Computed values

[r²SCAN] FrTlPb [Cm]: energy above the ground-state hull = 9 meV/atom, N(EF) = 0.40 per eV per atom, bare linear specific-heat coefficient γb = 2.82 mJ/(mol K²), density = 7.58 g/cm3, formation energy per atom including spin-orbit coupling = -0.273 eV/atom
[r²SCAN] Mg11Cu4In9 [Cmmm]: energy above the ground-state hull = 25 meV/atom, cohesive energy per atom = 2.44 eV/atom, N(EF) = 0.34 per eV per atom, bare linear specific-heat coefficient γb = 19.0 mJ/(mol K²), density = 5.28 g/cm3
[r²SCAN] cubic HgNaCs₂F₆ [Fm3̄m, #225]: energy above the ground-state hull = 0.0 meV/atom, cohesive energy per atom = 3.18 eV/atom, N(EF) = 0.64 per eV per atom, bare linear specific-heat coefficient γb = 15.0 mJ/(mol K²), density = 5.55 g/cm3, formation energy per atom including spin-orbit coupling = -2.367 eV/atom
[r²SCAN] tetragonal Al₃Ru₄W [I4/mmm, #139]: energy above the ground-state hull = 0.0 meV/atom, cohesive energy per atom = 6.16 eV/atom, N(EF) = 0.26 per eV per atom, bare linear specific-heat coefficient γb = 4.96 mJ/(mol K²), density = 10.16 g/cm3, formation energy per atom including spin-orbit coupling = -0.664 eV/atom
[r²SCAN] tetragonal Ag₂Pd₉Y [P4/mmm, #123]: energy above the ground-state hull = 18 meV/atom, cohesive energy per atom = 4.20 eV/atom, N(EF) = 0.87 per eV per atom, bare linear specific-heat coefficient γb = 24.6 mJ/(mol K²), density = 10.89 g/cm3
[r²SCAN] tetragonal Sn₄Ir₃RhLa₂ [P4̄m2, #115]: energy above the ground-state hull = 0.0 meV/atom, cohesive energy per atom = 5.49 eV/atom, N(EF) = 0.56 per eV per atom, bare linear specific-heat coefficient γb = 13.2 mJ/(mol K²), density = 10.84 g/cm3, formation energy per atom including spin-orbit coupling = -0.714 eV/atom
[r²SCAN] orthorhombic Pt₆Fe₅Ge [Immm, #71]: energy above the ground-state hull = 36 meV/atom, cohesive energy per atom = 5.43 eV/atom, N(EF) = 0.56 per eV per atom, bare linear specific-heat coefficient γb = 15.7 mJ/(mol K²), density = 14.95 g/cm3, formation energy per atom including spin-orbit coupling = -0.308 eV/atom
[r²SCAN] orthorhombic Ni₃CoZr₄ [Pmm2, #25]: energy above the ground-state hull = 20 meV/atom, cohesive energy per atom = 5.58 eV/atom, N(EF) = 0.67 per eV per atom, bare linear specific-heat coefficient γb = 12.64 mJ/(mol K²), density = 7.57 g/cm3
[r²SCAN+rVV10] orthorhombic La₄As₃S [Cmmm, #65]: energy above the ground-state hull = 3 meV/atom, cohesive energy per atom = 5.67 eV/atom, N(EF) = 0.25 per eV per atom, bare linear specific-heat coefficient γb = 4.80 mJ/(mol K²), density = 5.94 g/cm3
[r²SCAN] Ti4Mo3Rh [Pmmm]: energy above the ground-state hull = 65 meV/atom, cohesive energy per atom = 5.41 eV/atom, N(EF) = 1.16 per eV per atom, bare linear specific-heat coefficient γb = 21.84 mJ/(mol K²), density = 7.86 g/cm3
[r²SCAN] cubic Cu₆CaO₈ [Fm3̄m, #225]: energy above the ground-state hull = 78 meV/atom, cohesive energy per atom = 4.25 eV/atom, N(EF) = 0.16 per eV per atom, bare linear specific-heat coefficient γb = 5.9 mJ/(mol K²), density = 4.75 g/cm3
[r²SCAN] tetragonal ZnRh₃Ti₂ [P4/mmm, #123]: energy above the ground-state hull = 35 meV/atom, cohesive energy per atom = 5.33 eV/atom, N(EF) = 0.57 per eV per atom, bare linear specific-heat coefficient γb = 8.04 mJ/(mol K²), density = 9.11 g/cm3
[r²SCAN] DyPtSn [P-62m] (remark: 4f levels left out): energy above the ground-state hull = 0.0 meV/atom, N(EF) = 0.29 per eV per atom, bare linear specific-heat coefficient γb = 2.01 mJ/(mol K²), density = 12.27 g/cm3, formation energy per atom including spin-orbit coupling = -1.182 eV/atom
[r²SCAN] KZnBe2F8 [R-3]: energy above the ground-state hull = 62 meV/atom, cohesive energy per atom = 4.30 eV/atom, N(EF) = 0.38 per eV per atom, bare linear specific-heat coefficient γb = 10.6 mJ/(mol K²), density = 3.17 g/cm3
[r²SCAN] Zr3Mn2Ga6 [Pmmn]: energy above the ground-state hull = 0.0 meV/atom, cohesive energy per atom = 4.23 eV/atom, N(EF) = 0.57 per eV per atom, bare linear specific-heat coefficient γb = 14.9 mJ/(mol K²), density = 7.13 g/cm3
[r²SCAN] monoclinic Zn₃Cu₈ [C2/m, #12]: energy above the ground-state hull = 3 meV/atom, cohesive energy per atom = 3.31 eV/atom, N(EF) = 0.27 per eV per atom, bare linear specific-heat coefficient γb = 7.0 mJ/(mol K²), density = 8.89 g/cm3
[r²SCAN] monoclinic Al₇Rh₂Mg₃ [C2/c, #15]: energy above the ground-state hull = 33 meV/atom, cohesive energy per atom = 3.87 eV/atom, N(EF) = 0.30 per eV per atom, bare linear specific-heat coefficient γb = 8.4 mJ/(mol K²), density = 3.65 g/cm3
[r²SCAN] hexagonal BiGa₂Au₉ [P6/mmm, #191]: energy above the ground-state hull = 65 meV/atom, cohesive energy per atom = 3.25 eV/atom, N(EF) = 0.25 per eV per atom, bare linear specific-heat coefficient γb = 7.2 mJ/(mol K²), density = 15.85 g/cm3, formation energy per atom including spin-orbit coupling = -0.004 eV/atom
[r²SCAN] tetragonal Pd₉ScTe₂ [P4/mmm, #123]: energy above the ground-state hull = 82 meV/atom, cohesive energy per atom = 4.19 eV/atom, N(EF) = 0.69 per eV per atom, bare linear specific-heat coefficient γb = 19.6 mJ/(mol K²), density = 10.61 g/cm3, formation energy per atom including spin-orbit coupling = -0.391 eV/atom
[r²SCAN] monoclinic Ga₂PtY₈ [C2/m, #12]: energy above the ground-state hull = 83 meV/atom, cohesive energy per atom = 4.52 eV/atom, N(EF) = 0.72 per eV per atom, bare linear specific-heat coefficient γb = 18.6 mJ/(mol K²), density = 5.82 g/cm3, formation energy per atom including spin-orbit coupling = -0.487 eV/atom
[r²SCAN] tetragonal Pt₄MoTi₅ [P4/mmm, #123]: energy above the ground-state hull = 97 meV/atom, cohesive energy per atom = 5.96 eV/atom, N(EF) = 0.99 per eV per atom, bare linear specific-heat coefficient γb = 23.2 mJ/(mol K²), density = 11.8 g/cm3, formation energy per atom including spin-orbit coupling = -0.778 eV/atom
[r²SCAN] CaMg6 [Pnma]: energy above the ground-state hull = 33 meV/atom, cohesive energy per atom = 1.79 eV/atom, N(EF) = 0.39 per eV per atom, bare linear specific-heat coefficient γb = 6.37 mJ/(mol K²), density = 1.73 g/cm3
[r²SCAN] hexagonal AlSrSi [P6̄m2, #187]: energy above the ground-state hull = 0.0 meV/atom, cohesive energy per atom = 3.82 eV/atom, N(EF) = 0.39 per eV per atom, bare linear specific-heat coefficient γb = 2.73 mJ/(mol K²), density = 3.17 g/cm3 [experiment: AlSrSi (phase not stated): Sommerfeld coefficient 5.4 mJ/(mol K²)]
[r²SCAN] LaYRh [P21/c]: energy above the ground-state hull = 63 meV/atom, cohesive energy per atom = 5.08 eV/atom, N(EF) = 0.71 per eV per atom, bare linear specific-heat coefficient γb = 5.04 mJ/(mol K²), density = 6.03 g/cm3
[r²SCAN] monoclinic In₃Pt₂Ba₂ [C2/m, #12]: energy above the ground-state hull = 53 meV/atom, cohesive energy per atom = 3.98 eV/atom, N(EF) = 0.54 per eV per atom, bare linear specific-heat coefficient γb = 8.96 mJ/(mol K²), density = 8.83 g/cm3, formation energy per atom including spin-orbit coupling = -0.726 eV/atom
[r²SCAN] orthorhombic Al₄Ni₂ScCa [Amm2, #38]: energy above the ground-state hull = 38 meV/atom, cohesive energy per atom = 4.28 eV/atom, N(EF) = 0.49 per eV per atom, bare linear specific-heat coefficient γb = 9.20 mJ/(mol K²), density = 3.80 g/cm3
[r²SCAN] tetragonal MgLa₄ [I4/m, #87]: energy above the ground-state hull = 38 meV/atom, cohesive energy per atom = 3.51 eV/atom, N(EF) = 1.23 per eV per atom, bare linear specific-heat coefficient γb = 14.45 mJ/(mol K²), density = 5.64 g/cm3
[r²SCAN] rhombohedral GaFe₈Ti₃ [R3m, #160]: energy above the ground-state hull = 32 meV/atom, cohesive energy per atom = 4.70 eV/atom, N(EF) = 0.57 per eV per atom, bare linear specific-heat coefficient γb = 16.1 mJ/(mol K²), density = 6.97 g/cm3
[r²SCAN] BaLaZn4 [Imm2]: energy above the ground-state hull = 50 meV/atom, cohesive energy per atom = 2.25 eV/atom, N(EF) = 0.73 per eV per atom, bare linear specific-heat coefficient γb = 10.26 mJ/(mol K²), density = 6.14 g/cm3
[r²SCAN] orthorhombic Cu₅Pd₂Si [Pbam, #55]: energy above the ground-state hull = 58 meV/atom, cohesive energy per atom = 4.24 eV/atom, N(EF) = 0.30 per eV per atom, bare linear specific-heat coefficient γb = 5.60 mJ/(mol K²), density = 9.31 g/cm3
[r²SCAN] monoclinic Zn₂AuBa₆N [P2₁/c, #14]: energy above the ground-state hull = 57 meV/atom, cohesive energy per atom = 2.70 eV/atom, N(EF) = 0.56 per eV per atom, bare linear specific-heat coefficient γb = 13.2 mJ/(mol K²), density = 5.04 g/cm3, formation energy per atom including spin-orbit coupling = -0.360 eV/atom
[r²SCAN] trigonal Ga₂Pd₂LaCa [P3̄m1, #164]: energy above the ground-state hull = 55 meV/atom, cohesive energy per atom = 4.10 eV/atom, N(EF) = 0.64 per eV per atom, bare linear specific-heat coefficient γb = 9.06 mJ/(mol K²), density = 6.68 g/cm3